Computed values

Task: estimate the HSE06 result for PbCuSbTe<sub>3</sub> (space group P2<sub>1</sub>/m).
Answer: mean Pb-site bond distance (CN = 10) 3.416 angstrom